{"formula": "ScNi2Ge", "sg": "P63/mmc", "xc": "r²SCAN", "ρph(300 K) along the best-conducting direction (r2SCAN, SOC-corrected where applicable) [μΩ·cm]": 11.58}
{"formula": "InPd5Se2", "sg": "I4/mmm, tetragonal", "xc": "r²SCAN", "ρph(300 K) along the best-conducting direction (r2SCAN, SOC-corrected where applicable) [μΩ·cm]": 41.60}
{"formula": "Sc4SiSe3", "sg": "I4/mmm", "case": "spin-orbit: if heavy", "xc": "r²SCAN", "ρph(300 K) along the best-conducting direction (r2SCAN, SOC-corrected where applicable) [μΩ·cm]": 19.18, "ρ_max/ρ_min over directions (r2SCAN, SOC-corrected where applicable)": 1.87, "phonon contribution to the resistivity at 77 K from Ziman's formula with the r2SCAN functional and any spin-orbit coupling (SOC) correction [μΩ·cm]": 2.76, "r2SCAN phonon-limited temperature coefficient of resistivity α at 300 K with any correction for spin-orbit coupling [% per K]": 0.378, "r2SCAN Drude scattering time τ of electrons at 300 K, including any SOC correction [fs]": 12.6, "unscreened plasma frequency (r2SCAN, spin-orbit corrected where applicable) [eV]": 4.13}
{"formula": "Al2CGa", "sg": "P6_3/mmc, hexagonal", "xc": "r²SCAN", "ρph(300 K) along the best-conducting direction (r2SCAN, SOC-corrected where applicable) [μΩ·cm]": 13.85}